Computed values

Crystal & Symmetry & Case & Theory & Remark & Result \\
\hline
TiPdPtAu & I$\bar{4}$m2 & - & PBEsol+SOC & - & ρ (I ∥ a) at room temperature 14 uOhm cm; electrical resistivity along the c axis at room temperature 7.7 uOhm cm \\
RbCoOsP$_{2}$ & I$\bar{4}$m2 & - & DFT (r2SCAN) & - & average Bader charge of Rb 0.78 e; average Bader charge of Co 0.23 e; average Bader charge of Os -0.15 e; average Bader charge of P -0.43 e \\
RbVSe$_{2}$ & I$\bar{4}$m2 & - & SevenNet-0 (machine-learned potential) & - & single-crystal elastic constant C44 9.03 GPa; ν$_{H}$ 0.311; longitudinal acoustic velocity (polycrystalline average) 2.892 km s⁻¹; polycrystalline shear wave velocity 1.513 km s⁻¹; θ$_{D}$ from the mean sound velocity 163.4 K \\
Cu$_{9}$Ta$_{16}$O$_{48}$ & Fmmm & - & DFT (r2SCAN) & - & ΔH$_{f}$ -2.54 eV/atom \\
Li6Nb2O7 & P-1 & - & r2SCAN+SOC & The undoped crystal's own electrons and holes change the coefficient by 10 μV/K or more up to 10¹⁹ per cm³ at 600 K and up to 10²⁰ at 900 K, and the second set's often at heavier doping and lower temperature too. Those values hang on the gap, and on giving electrons and holes the same relaxation time. r2SCAN usually makes a gap too narrow. HSE06 gives these bands a gap of 1.28 eV & Seebeck coefficient S of the undoped material at room temperature along the principal axis of lowest conductivity -510 μV K⁻¹; Seebeck coefficient S of the undoped material at 600 K along the principal axis of lowest conductivity -290 μV K⁻¹; Seebeck coefficient S of the undoped material at 900 K along the principal axis of lowest conductivity -203 μV K⁻¹ \\
IrIn$_{16}$Sb$_{16}$ & I$\bar{4}$3m & - & r2SCAN+rVV10 & - & cell volume per atom 33.7 A^3/atom \\
Ca$_{2}$AtBr$_{3}$ & R$\bar{3}$m & - & r2SCAN+rVV10 & - & energy above the hull (EAH) 10 meV atom⁻¹; theoretical density 4.11 g cm⁻³; heat of formation with spin-orbit effects included -2.067 eV/atom \\
PtNi$_{2}$Pb & I$\bar{4}$m2 & in the PtNi$_{2}$Ga lattice & DFT (LDA) & - & calculated E$_{gap}$ 0.00 eV \\
LaGa$_{3}$(BO$_{3}$)$_{4}$ & R32 & - & DFT (r2SCAN) & - & frequency ω of the strongest infrared-active mode 1204 1/cm; intensity of the strongest infrared line 5423 km/mol; infrared intensity sum 17886 km/mol; maximum polar LO phonon wavenumber 1446 1/cm \\
Hg$_{3}$STe$_{2}$ & P3m1 & - & GAM & - & cell volume per atom 35.7 A^3/atom \\
InAm2SbO7 & Imma & - & DFT (r2SCAN) & - & energy above the hull (EAH) 0.0 meV atom⁻¹; atomization energy per atom 5.17 eV/atom; theoretical density 9.31 g cm⁻³; heat of formation with spin-orbit effects included -2.516 eV/atom \\
MgCu$_{6}$Si$_{2}$ & P4/mmm & - & DFT (r2SCAN) & - & hyperbolic bandwidth 0.00 eV; average interband contribution to Im(ε) in the 800–2500 nm range 30 \\